* BaLa5Ag6 (Cmmm): DFT (r2SCAN) width of hyperbolic range 0.00 eV, mean interband ε2 from 800 to 2500 nm 21
* Mg-ended KMgF3(001) with an Au(001) overlayer: r2SCAN+rVV10 (remark: this method failed a lab check: a work of adhesion's change between two substrates) work of separation 0.51 J/m², work of adhesion (at most twice the metal's surface energy) 0.51 J/m², contact angle 129 degrees
* C12H8CuN4O2 (P21): r2SCAN+rVV10 field gradient Vzz (Cu) -14.7 ×10²¹ V/m², field gradient's asymmetry (Cu) 0.13, quadrupole coupling size (Cu) 78.4 MHz, highest NQR line (Cu) 39.3 MHz
* TlCdMoF6 (P-31c): r2SCAN+U site moments (Mo) 1.77 μB